Simulation summary

1. CdZnSe₂ in P4̄m2: r2SCAN meta-GGA unit-cell volume 102.6 Å³, number of atoms in the cell 4, volume per atom 25.64 Å³